According to DFT-r2SCAN, LaCu2Zn3 in P6/mmm has a ΔE_hull of 0.0 meV/atom, an atomization energy per atom of 3.00 eV atom⁻¹, a density of states at the Fermi energy of 0.47 per eV per atom, a bare electronic specific heat coefficient γ of 6.72 mJ/(mol K²) and a ρ_calc of 7.61 g/cm^3.
At the DFT-r2SCAN level, Y2RhPt in Fm-3m shows a ΔE_hull of 43 meV/atom, an atomization energy per atom of 5.91 eV atom⁻¹, a density of states at the Fermi energy of 0.43 per eV per atom, a bare electronic specific heat coefficient γ of 4.08 mJ/(mol K²), a ρ_calc of 9.63 g/cm^3 and an E_form (SOC) of -1.051 eV atom⁻¹.